## cubic Cd₆SnO₈ (space group Fm3̄m), (3 1 1) face
DFT (r2SCAN) results
remark: may be polar
E_surf: 1.2 J/m²

## AgInBi (space group Immm), (100) surface, 8.3 Å film
r2SCAN+D4 results
E_surf: 0.7 J/m²